Computed values

| formula | symmetry | system | functional | lowest optical phonon frequency at Γ (imaginary shown as negative) [1/cm] |
|---|---|---|---|---|
| Ba2Ni2In | R-3m | at 2 GPa | PET-OMat-S (machine-learned potential) | 34.07 |